Calculated properties

Compound, Symmetry, Method, Calculated band gap [eV]
CdCN2, R-3m, PBEsol, 2.27